Calculated properties

Calculations on Fe7Ge in I4/mmm with PBEsol+DMFT yield a largest lasting magnetic moment of any d shell in the paramagnetic regime of 2.368 μB and a largest instantaneous d-electron local moment of 2.632 μB. Calculations on the Ru_Ta defect in TaS2 in R-3m (25% Ru) with PBEsol+DMFT yield a largest lasting magnetic moment of any d shell in the paramagnetic regime of 0.668 μB and a largest instantaneous d-electron local moment of 1.589 μB. With PBEsol+DMFT, we obtain for MnPb4 in Im-3m a largest lasting magnetic moment of any d shell in the paramagnetic regime of 3.486 μB and a largest instantaneous d-electron local moment of 3.632 μB. Calculations on a sheet of NbS2H with PBEsol+DMFT yield a largest lasting magnetic moment of any d shell in the paramagnetic regime of 0.000 μB and a largest instantaneous d-electron local moment of 1.650 μB. With PBEsol+DMFT, we obtain for the Au_Ir defect in CoIrW6 in Pm-3 (1 in 4) a largest lasting magnetic moment of any d shell in the paramagnetic regime of 0.448 μB and a largest instantaneous d-electron local moment of 1.548 μB. Calculations on AlNb2N in P63/mmc with PBEsol+DMFT yield a largest lasting magnetic moment of any d shell in the paramagnetic regime of 0.050 μB, a largest instantaneous d-electron local moment of 1.692 μB and a quasiparticle mass enhancement of 1.104. Calculations on CuIn2Co2 in R3m (on the lattice of Co2Ag2Cu) with PBEsol+DMFT yield a largest lasting magnetic moment of any d shell in the paramagnetic regime of 0.850 μB, a largest instantaneous d-electron local moment of 1.591 μB and a quasiparticle mass enhancement of 2.127. Calculations on Ni3Fe4Co in C2 with PBEsol+DMFT yield a largest lasting magnetic moment of any d shell in the paramagnetic regime of 2.182 μB and a largest instantaneous d-electron local moment of 2.564 μB. With PBEsol+DMFT, we obtain for RuMnNb2 in Fm-3m a largest lasting magnetic moment of any d shell in the paramagnetic regime of 0.725 μB, a largest instantaneous d-electron local moment of 2.037 μB and a quasiparticle mass enhancement of 1.444. With PBEsol+DMFT, we obtain for MnPdRhFe in I-4m2 a largest lasting magnetic moment of any d shell in the paramagnetic regime of 3.645 μB and a largest instantaneous d-electron local moment of 3.799 μB. Calculations on Cu2VGe in I4/mmm with PBEsol+DMFT yield a largest lasting magnetic moment of any d shell in the paramagnetic regime of 1.114 μB, a largest instantaneous d-electron local moment of 2.203 μB and a quasiparticle mass enhancement of 1.952. With PBEsol+DMFT, we obtain for Ag2Co5Ir in Amm2 (+0.5% uniaxial strain along [001]) a largest lasting magnetic moment of any d shell in the paramagnetic regime of 1.569 μB and a largest instantaneous d-electron local moment of 1.845 μB.